{"compound": "Y₂NiBeSi₂", "space_group": "Pmm2", "method": "r²SCAN", "total spin moment [μB/formula unit]": 0.00}
{"compound": "Li₄NiNCl₂", "space_group": "Immm", "method": "r²SCAN", "total spin moment [μB/formula unit]": 0.00}
{"compound": "Zn2TiTe4", "space_group": "I-4", "method": "r2SCAN+rVV10", "total spin moment [μB/formula unit]": 0.00}
{"compound": "HfRuCoNi", "space_group": "F-43m", "method": "PBE+rVV10L", "remark": "another spin order may be lower", "total spin moment [μB/formula unit]": 2.60}
{"compound": "CsH₄BO₄", "space_group": "I4̄", "method": "PBE", "total spin moment [μB/formula unit]": 0.00}
{"compound": "YRhSn₂", "space_group": "Cmcm", "method": "r²SCAN", "total spin moment [μB/formula unit]": 0.00}
{"compound": "TcN", "space_group": "R3m", "method": "r²SCAN", "total spin moment [μB/formula unit]": 0.00}
{"compound": "MgFe10V6O24", "space_group": "C2/m", "method": "r²SCAN", "total spin moment [μB/formula unit]": 0.00}
{"compound": "Ca₃Pd₁₃", "space_group": "Im3̄m", "method": "r²SCAN", "total spin moment [μB/formula unit]": 0.00}
{"compound": "SrBiO₂Cl", "space_group": "Cmmm", "method": "r2SCAN+rVV10", "total spin moment [μB/formula unit]": 0.00}
{"compound": "TiVPd14", "space_group": "P4/mmm", "method": "r²SCAN", "total spin moment [μB/formula unit]": 1.20}
{"compound": "wurtzite AlN", "space_group": "P63mc", "method": "r2SCAN+rVV10", "total spin moment [μB/formula unit]": 0.00}